Ta4AuSiC2 (P-6m2) was studied in PET-MAD-S 1.6 (machine-learned potential), where its lowest optical-branch frequency at the BZ center (negative for an imaginary mode) equals 59.67 1/cm.

Within DFT-r2SCAN, tetragonal Rb2Cd2F4BrCl (#107) (at 2 GPa) is found to have a lowest optical-branch frequency at the BZ center (negative for an imaginary mode) of 58.94 1/cm, a direction-averaged optical dielectric constant of 2.655, a static refractive index n(0) averaged over directions of 1.629 and a birefringence Δn (n_e − n_o) of 0.096.

Within DFT-PBEsol, orthorhombic Y2Si3 (#43) is found to have a lowest optical-branch frequency at the BZ center (negative for an imaginary mode) of 96.44 1/cm, an electron-phonon coupling constant λ of 0.323 and an electron mean free path λ (300 K) of 6.182 nm.

Within DFT-r2SCAN, VRe2 (I4/mmm) is found to have a lowest optical-branch frequency at the BZ center (negative for an imaginary mode) of 151.7 1/cm.

Within DFT-PBEsol, tetragonal TaPtCoAl (#99) is found to have a lowest optical-branch frequency at the BZ center (negative for an imaginary mode) of 100.3 1/cm, a 300 K lattice-scattering resistivity in the basal plane of 16.51 uOhm cm, a c-axis electron-phonon resistivity at 300 K of 14.07 uOhm cm, an electron-phonon coupling constant λ of 0.222 and an electron mean free path λ (300 K) of 10.32 nm.

ZnAl2Se4 (P-42m) (-0.75% uniaxial strain along [110]) was studied in DFT-r2SCAN, where its lowest optical-branch frequency at the BZ center (negative for an imaginary mode) equals 87.00 1/cm, its direction-averaged optical dielectric constant equals 5.699 and its static refractive index n(0) averaged over directions equals 2.387.

tetragonal InTiPt6 (#123) was studied in DFT-HSE06, where its lowest optical-branch frequency at the BZ center (negative for an imaginary mode) equals 79.67 1/cm.

Within rev-vdW-DF2, hexagonal HfZr2 (#191) (-1% biaxial strain in the (0001) plane) is found to have a lowest optical-branch frequency at the BZ center (negative for an imaginary mode) of 84.48 1/cm.

tetragonal FeAu2Sb (#139) was studied in SevenNet-l3i5 (machine-learned potential) (remark: not the ground state; doubtful: it relaxed to a cell whose proportions differ from the given one's by over 8%), where its lowest optical-branch frequency at the BZ center (negative for an imaginary mode) equals 23.58 1/cm.

tetragonal InAl2N3 (#119) (+1% biaxial strain in the (001) plane, other dimensions held) was studied in DFT-PBEsol, where its lowest optical-branch frequency at the BZ center (negative for an imaginary mode) equals 157.4 1/cm, its direction-averaged optical dielectric constant equals 5.748 and its static refractive index n(0) averaged over directions equals 2.397.

γ′-TiCo3 (+2.4% biaxial strain in the (110) plane, other dimensions held) was studied in DFT-PBEsol, where its lowest optical-branch frequency at the BZ center (negative for an imaginary mode) equals 163.4 1/cm.

rhombohedral CaY2GeO6 (#148) was studied in PET-OMat-S (machine-learned potential), where its lowest optical-branch frequency at the BZ center (negative for an imaginary mode) equals 154.6 1/cm.

Within DFT-PBEsol, MgZnGa6 (P4/mmm) is found to have a lowest optical-branch frequency at the BZ center (negative for an imaginary mode) of 34.71 1/cm.

orthorhombic Ba3SnO4 (#25) was studied in DFT-PBEsol, where its lowest optical-branch frequency at the BZ center (negative for an imaginary mode) equals 57.39 1/cm.

PdCuBiO (P4/nmm) was studied in MACE-MPA-0 (machine-learned potential), where its lowest optical-branch frequency at the BZ center (negative for an imaginary mode) equals 24.49 1/cm.

chalcopyrite CuBSe2 (-1.5% biaxial strain in the (100) plane) was studied in PET-OMat-S (machine-learned potential), where its lowest optical-branch frequency at the BZ center (negative for an imaginary mode) equals 62.77 1/cm.

Within rVV10, monoclinic Hf2ZrTiSe8 (#12) is found to have a lowest optical-branch frequency at the BZ center (negative for an imaginary mode) of -33.23 1/cm.

Within PET-OMAD-S+D3(BJ) (machine-learned potential), tetragonal AgCuSc2Se4 (#82) (at 4 GPa) is found to have a lowest optical-branch frequency at the BZ center (negative for an imaginary mode) of -45.91 1/cm.

monoclinic Mg4SnZnO6 (#12) was studied in DFT-PBEsol, where its lowest optical-branch frequency at the BZ center (negative for an imaginary mode) equals -84.37 1/cm, its direction-averaged optical dielectric constant equals 5.384 and its static refractive index n(0) averaged over directions equals 2.320.

Al6NP5 (Pmm2) was studied in GFN1-xTB (tight binding), where its lowest optical-branch frequency at the BZ center (negative for an imaginary mode) equals 82.79 1/cm.

Within MACE-MPA-0 (machine-learned potential), InLiO2 (P63/mmc) is found to have a lowest optical-branch frequency at the BZ center (negative for an imaginary mode) of -147.2 1/cm.

Within DFT-r2SCAN, LuScZnIn (I4/mmm) (+1.5% biaxial strain in the (110) plane) is found to have a lowest optical-branch frequency at the BZ center (negative for an imaginary mode) of 66.81 1/cm.

Within r²SCAN+D3(BJ)-ATM, rhombohedral K3AuC4N4 (#161) is found to have a lowest optical-branch frequency at the BZ center (negative for an imaginary mode) of 33.32 1/cm, a direction-averaged optical dielectric constant of 2.596, a static refractive index n(0) averaged over directions of 1.611 and a birefringence Δn (n_e − n_o) of -0.024.

Within DFT-PBEsol, C11b Cr2Al (#139) (+0.8% biaxial strain in the (110) plane) is found to have a lowest optical-branch frequency at the BZ center (negative for an imaginary mode) of 211.9 1/cm.

FrAgCu2Se2 (C2/m) (-2% biaxial strain in the (010) plane) was studied in DFT-PBEsol, where its lowest optical-branch frequency at the BZ center (negative for an imaginary mode) equals 44.93 1/cm, its direction-averaged optical dielectric constant equals 5.719 and its static refractive index n(0) averaged over directions equals 2.391.

monoclinic GeZr2O6 (#8) (on the lattice of HfZr2O6) was studied in DFT-r2SCAN, where its lowest optical-branch frequency at the BZ center (negative for an imaginary mode) equals -150.6 1/cm, its direction-averaged optical dielectric constant equals 4.373 and its static refractive index n(0) averaged over directions equals 2.091.

Nb6MoZn (I4/mmm) was studied in PET-OMat-S (machine-learned potential), where its lowest optical-branch frequency at the BZ center (negative for an imaginary mode) equals 90.47 1/cm.

Within rVV10, 2H-VTe2 (P63/mmc) is found to have a lowest optical-branch frequency at the BZ center (negative for an imaginary mode) of 21.23 1/cm.

GaCl (C2/m) (+2.4% shear strain between [100] and [010]) was studied in MACE-MPA-0+D3(BJ) (machine-learned potential) (remark: doubtful: it relaxed to a cell whose proportions differ from the given one's by over 8%), where its lowest optical-branch frequency at the BZ center (negative for an imaginary mode) equals 74.73 1/cm.

Within DFT-HSE06, rhombohedral Pb3Nb2O8 (#166) is found to have a lowest optical-branch frequency at the BZ center (negative for an imaginary mode) of -48.30 1/cm.

orthorhombic Co4Pt (#71) (on the lattice of Co4Ni) was studied in EAM (force field), where its lowest optical-branch frequency at the BZ center (negative for an imaginary mode) equals 72.80 1/cm.

Within DFT-PBEsol, trigonal NiCo2Sn2 (#156) is found to have a lowest optical-branch frequency at the BZ center (negative for an imaginary mode) of 80.68 1/cm, a 300 K lattice-scattering resistivity in the basal plane of 14.31 uOhm cm, a c-axis electron-phonon resistivity at 300 K of 32.03 uOhm cm, an electron-phonon coupling constant λ of 0.194 and an electron mean free path λ (300 K) of 7.571 nm.